DFT results

* Sr2Cu2ZrS5 (space group C2/m): r2SCAN meta-GGA volume 20.7 Å³ per atom